Simulation summary

| crystal | symmetry | case | functional | remark | result |
|---|---|---|---|---|---|
| quartz-type BAsO₄ | - | C_O, 6c site (0.13, 0.72, 0.29) | HSE06 | further charges may be stable | ε(2+/4+) − Ev 1.68 eV; Ec − ε(2+/4+) 4.89 eV; ε(0/2+) − Ev 2.73 eV; Ec − ε(0/2+) 3.84 eV; ε(−/0) − Ev 4.53 eV; Ec − ε(−/0) 2.04 eV |
| HfZr₃O₈ | I-42m | Hᵢ | HSE06 | - | ε(−/+) − Ev 4.06 eV; Ec − ε(−/+) 1.78 eV |
| 4H-SiC | - | (V_C + As_Si) complex | HSE06 | at or just beyond a band edge in HSE06 | ε(2−/−) − Ev 3.14 eV; Ec − ε(2−/−) 0.00 eV |
| wurtzite ZnO | P6₃mc | (V_O + Na_Zn) complex | PBE0 | - | ε(−/+) − Ev 2.54 eV |
| Ba₆SrZr(BO₃)₆ | R-3 | Nb_Zr | HSE06 | - | ε(0/+) − Ev 3.15 eV; Ec − ε(0/+) 2.73 eV; ε(−/0) − Ev 4.08 eV; Ec − ε(−/0) 1.80 eV |
| MgGa₂SnAs₄ | I-42m | Sn_Ga | DD-RSH-CAM | - | ε(0/+) − Ev 1.32 eV; Ec − ε(0/+) 0.00 eV |
| beta-In₂S₃ | - | Sᵢ | HSE06 | - | ε(2+/3+) − Ev 0.17 eV; Ec − ε(2+/3+) 1.70 eV; ε(+/2+) − Ev 1.26 eV; Ec − ε(+/2+) 0.60 eV; ε(0/+) − Ev 1.33 eV; Ec − ε(0/+) 0.54 eV |
| SiSe₂ | P2₁/c | Siᵢ | HSE06 | - | ε(0/2+) − Ev 1.14 eV; Ec − ε(0/2+) 2.10 eV; ε(−/0) − Ev 2.63 eV; Ec − ε(−/0) 0.62 eV; ε(2−/−) − Ev 2.80 eV; Ec − ε(2−/−) 0.44 eV |
| Ru₂HfSi | Fm-3m | B_Si | HSE06 | - | ε(−/0) − Ev 0.00 eV; Ec − ε(−/0) 0.84 eV |
| amorphous Si4O5N2 | - | holes trapped by the film itself, mean over sites | HSE06 | this method failed its lab check in oxides; a learned potential made the glass; HSE06 spreads holes too much in silica | ε(0/+) − Ev 0.21 eV; Ec − ε(0/+) 5.24 eV |
| Ag₂Mo₂O₇ | P-1 | Hᵢ | DD-RSH-CAM | further charges may be stable | ε(0/+) − Ev 2.79 eV; Ec − ε(0/+) 1.28 eV |
| bixbyite Y₂O₃ | - | Pdᵢ | r2SCAN with HSE06 band edges | further charges may be stable | ε(0/+) − Ev 2.87 eV; Ec − ε(0/+) 2.78 eV; ε(2−/0) − Ev 5.18 eV; Ec − ε(2−/0) 0.47 eV |
| La₃BO₃N₂ | Pnma | V_La, 4c site (0.13, 0.25, 0.73) | r2SCAN with HSE06 band edges | - | ε(2−/3+) − Ev 0.93 eV; Ec − ε(2−/3+) 1.22 eV; ε(3−/2−) − Ev 1.09 eV; Ec − ε(3−/2−) 1.06 eV |
| Cu₆Zn₃Sn₃Se₄S₈ | Cm | Hᵢ | HSE06 | - | ε(0/+) − Ev 0.92 eV; Ec − ε(0/+) 0.01 eV |
| Ba2Si | Pnma | interstitial Li | HSE06 | - | ε(0/+) − Ev 0.30 eV; Ec − ε(0/+) 0.00 eV |
| Sr₆TiO₈ | Fm-3m | Ti_Sr | r2SCAN with HSE06 band edges | further charges may be stable | ε(+/2+) − Ev 3.77 eV; ε(0/+) − Ev 4.20 eV |
| alpha-quartz GeO₂ | - | (Hᵢ + Y_Ge) complex | HSE06 | the host may rearrange around Y_Ge–H_i(+2) | ε(+/2+) − Ev 0.74 eV; Ec − ε(+/2+) 4.72 eV |
| scheelite-type KTcO₄ | - | Ba_K | r2SCAN with HSE06 band edges | further charges may be stable; Its formation energy is below zero at every Fermi level, so either the crystal takes up this defect in bulk, or a competing phase that would limit it isn't listed | ε(0/+) − Ev 3.33 eV; Ec − ε(0/+) 1.44 eV |
| Li₄Ca(BO₃)₂ | Pnnm | Hᵢ | HSE06 | - | ε(−/+) − Ev 3.87 eV; Ec − ε(−/+) 2.82 eV |
| h-BN | P6₃/mmc | V_B | r2SCAN+rVV10 with HSE06 band edges | - | ε(2−/−) − Ev 4.25 eV; Ec − ε(2−/−) 1.27 eV; ε(3−/2−) − Ev 4.27 eV; Ec − ε(3−/2−) 1.25 eV |
| rhombohedral SmOF | - | Smᵢ | r2SCAN with HSE06 band edges | 4f levels left out | ε(−/0) − Ev 5.35 eV; Ec − ε(−/0) 0.89 eV |
| BiGaTeO₆ | P312 | Mg_Ga | r2SCAN with HSE06 band edges | - | ε(−/0) − Ev 0.01 eV; Ec − ε(−/0) 3.57 eV |
| BeO | P42/mnm | interstitial H | HSE06 | - | ε(−/+) − Ev 5.53 eV; Ec − ε(−/+) 3.61 eV |
| α-NbO₂ | I4₁/a | C_O, 16f (0.01, 0.37, 0.99) | HSE06 | further charges may be stable; The perfect crystal gains by a distortion that a defect or a carrier set off in another calculation, so it is probably unstable at 0 K, and these numbers are for the undistorted form | ε(−/0) − Ev 0.93 eV; Ec − ε(−/0) 0.56 eV; ε(2−/−) − Ev 1.02 eV; Ec − ε(2−/−) 0.47 eV |
| A-type La₂O₃ | - | (Y_La + N_O) complex | PBE0 | the host may rearrange around N_O–Y_La(+2) | ε(0/2+) − Ev 2.47 eV |
| CaTa₂O(P₄O₁₃)(P₂O₇) | C2/m | Ta_Ca | r2SCAN with HSE06 band edges | further charges may be stable | ε(2+/3+) − Ev 3.32 eV; Ec − ε(2+/3+) 1.50 eV |
| AgGaTe₂ | I-42d | Mg_Ga | HSE06 | - | ε(−/0) − Ev 0.03 eV; Ec − ε(−/0) 1.24 eV |
| C15H12Br2N2O3 | Cc | Br vacancy | HSE06 | - | ε(−/0) − Ev 2.80 eV; Ec − ε(−/0) 0.39 eV |
| melt-quenched amorphous O-Sn (33.3 at.% Sn, balance O) | - | Br_O, avg. over sites | r2SCAN | the same calculation in HSE06 failed its lab check; a learned potential made the glass; only 3 of 6 sites gave a value | ε(−/+) − Ev 2.00 eV |
| kappa-Al₂O₃ | - | Gd_Al, at (0.17, 0.03, 0), Wyckoff 4a | r2SCAN with HSE06 band edges | 4f levels left out | ε(0/+) − Ev 1.52 eV; Ec − ε(0/+) 5.48 eV |
| PdSe₂ | P2₁/c | F_Se | HSE06 | - | ε(−/0) − Ev 0.65 eV; Ec − ε(−/0) 0.39 eV |
| CaZn(CO₃)₂ | R-3 | Li_Ca | HSE06 | further charges may be stable | ε(−/0) − Ev 0.61 eV; Ec − ε(−/0) 5.57 eV |